{"formula": "Mn2FeCo3Ni6", "sg": "Pmm2", "xc": "MACE-MPA-0 (machine-learned potential)", "unit cell volume [Å³]": 136.2, "number of formula units Z": 1}
{"formula": "AuCu4Y", "sg": "No. 216", "xc": "MACE-MPA-0 (machine-learned potential)", "cell volume [Å³]": 366.1, "number of atoms in the cell": 24}
{"formula": "Ca5GePd2", "sg": "No. 140", "xc": "r2SCAN", "cell volume V [Å³]": 847.7, "number of formula units Z": 4}
{"formula": "cotunnite-type BaBr2", "xc": "r2SCAN", "cell volume V (Z = 4) [Å³]": 414.7, "volume per atom [Å³]": 34.56}
{"formula": "CaZn5", "sg": "No. 191", "xc": "WC", "unit-cell volume [Å³]": 100.2, "number of formula units Z": 1}
{"formula": "Ba2O6SnZr", "sg": "No. 123", "xc": "SevenNet-l3i5 (machine-learned potential)", "conventional cell volume [Å³]": 150.2, "number of formula units Z": 1}
{"formula": "Ga3In2N4Sb", "sg": "No. 44", "xc": "LDA", "cell volume (20 atoms) [Å³]": 323.4, "volume per atom [Å³]": 16.17}
{"formula": "Ti2Rh4SiGe", "sg": "Cmmm", "xc": "r²SCAN+SOC", "cell volume V [Å³]": 221.4, "number of formula units Z": 2, "volume per atom [Å³]": 13.84}
{"formula": "KBa2Nb3O10", "sg": "P4/mmm", "xc": "r2SCAN", "volume of the unit cell (16 atoms) [Å³]": 244.3}
{"formula": "B2F7K", "sg": "No. 5", "xc": "r²SCAN+rVV10", "unit cell volume [Å³]": 289.8, "number of atoms in the cell": 20}
{"formula": "V5O12", "sg": "C2", "xc": "r²SCAN+U", "volume of the conventional unit cell (Z = 2) [Å³]": 386.2}
{"formula": "MgSc2Te4", "sg": "R-3m", "xc": "HSE06+D3", "unit cell volume (hexagonal axes, 21 atoms) [Å³]": 608.1}
{"formula": "Ag2AuGaLa4", "sg": "No. 166", "xc": "r²SCAN+SOC", "volume of the unit cell (hexagonal axes) [Å³]": 653.1, "number of formula units Z": 3}
{"formula": "Co2LiY", "sg": "No. 51", "xc": "r2SCAN", "cell volume V (8 atoms) [Å³]": 141.6}
{"formula": "AgAuSb2Te4", "sg": "No. 15", "xc": "r2SCAN", "cell volume V [Å³]": 1015, "number of atoms in the cell": 32}
{"formula": "CsHf7InO16", "sg": "No. 1", "xc": "r2SCAN", "conventional cell volume (25 atoms) [Å³]": 380.8}
{"formula": "full-Heusler Co2MnSn", "xc": "SOGGA", "cell volume (16 atoms) [Å³]": 203.7}
{"formula": "NaCl-type InTe", "xc": "r2SCAN", "volume of the conventional unit cell [Å³]": 241.8, "number of atoms in the cell": 8}
{"formula": "Zn2SSe", "sg": "R3m", "xc": "PBEsol", "unit cell volume (hexagonal axes, 12 atoms) [Å³]": 249.0}
{"formula": "Br6Na2PbSr", "sg": "No. 146", "xc": "WC", "volume of the unit cell (hexagonal axes, 30 atoms) [Å³]": 1000}
{"formula": "BiIMoO7", "sg": "No. 143", "xc": "vdW-DF-cx", "volume of the conventional unit cell [Å³]": 155.4, "number of formula units Z": 1}
{"formula": "Ba2O6SnTi", "sg": "No. 225", "xc": "PBEsol", "volume of the unit cell (Z = 4) [Å³]": 534.7, "volume per atom [Å³]": 13.37}
{"formula": "MoReS4", "sg": "P-6m2", "xc": "r²SCAN+rVV10", "unit cell volume (Z = 1) [Å³]": 108.3}
{"formula": "Ag6Zn4Al", "sg": "Cmcm", "xc": "r2SCAN", "unit-cell volume (44 atoms) [Å³]": 708.4}